Hf2NbIr9 (P-3m1) was studied in r²SCAN, where its formation energy equals -0.80 eV per atom.
H<sub>i</sub> in bismuth oxyselenide (No. 15) was studied in DD-RSH-CAM, where its transition level above valence band (+1/0) equals 1.65 eV and its transition level below conduction band (+1/0) equals 0.00 eV.
Within r2SCAN with HSE06 band edges, interstitial H in Y3Cu3Sb4 (I-43d) is found to have a transition level above valence band (+1/0) of 0.62 eV and a transition level below conduction band (+1/0) of 0.01 eV.
Experiment gives MgAl2O4 (Fd-3m) a shear modulus of 109 GPa (spinel) and a Young's modulus of 238 GPa (spinel, ceramic, 298 K). normal spinel magnesium aluminate was studied in r2SCAN+rVV10, where its shear modulus equals 107 GPa and its Young's modulus equals 272 GPa.
Ti<sub>3</sub>V<sub>3</sub>Pd<sub>2</sub> (No. 155) was studied in r2SCAN + SOC, where its orbital moments (spins along a, V) equals -0.019 μB.
Within r2SCAN+rVV10, Tl4MgBr6 (P4/mnc) is found to have a mean Bader charge (Tl) of 0.67 e, a mean Bader charge (Mg) of 1.71 e and a mean Bader charge (Br) of -0.73 e.
Within r²SCAN, RbNa<sub>2</sub>MnO<sub>4</sub> (No. 82) (remark: doubtful) is found to have an electron effective mass of 2.60 electron masses.
Within r²SCAN, NaNp<sub>5</sub>S<sub>8</sub> (No. 82) is found to have an energy above hull of 11 meV/atom, a cohesive energy of 5.42 eV/atom, a density of 7.85 g/cm³ and a formation energy with spin-orbit coupling of -2.012 eV/atom.